Simulation summary

ordered Sn$_{0.125}$Ge$_{0.75}$Si$_{0.125}$ (P3m1) by PET-MAD-S 1.6 (machine-learned potential) -> mean atomic volume 24.1 A^3/atom
MgCd2STe2 (P3m1) by LDA -> CBM effective mass 0.10 mₑ
Y3MgRhPt2Zn2 (Amm2) by r²SCAN -> Drude plasma energy ħΩ_p 3.24 eV, root mean square (RMS) electron velocity on the Fermi surface 4.00 ×10⁵ m/s, interconnect figure of merit ρλ 20.1 ×10⁻¹⁶ Ω m², ħω_p,min 2.80 eV, maximum Drude plasma frequency 3.87 eV, resistivity × MFP along the best axis 13.3 ×10⁻¹⁶ Ω m²
ordered InP$_{0.5}$Sb$_{0.5}$ (P-1), Te$_{P}$ defect (6-fold site), 1 in 9 by PBEsol -> unit cell dimension a 4.051 Å, b-axis lattice constant 7.653 Å, lattice parameter c 10.44 Å, average distance from the dopant site to its 6 nearest neighbors 3.033 Å, relative change in volume per atom 1.455 %